Simulation summary

Compound & Symmetry & Functional & Average distance between Ge and its 6 nearest neighbours [angstrom] \\
\hline
CoIr$_{2}$PdGe$_{4}$ & Pm & r2SCAN & 2.511 \\